1. BN₀.₂₇O₁.₀₉/1L MoSe₂ interface: dielectric-dependent PBE0 (remark: a learned potential made the glass; this method failed its lab check) calculated E_g of the dielectric 8.369 eV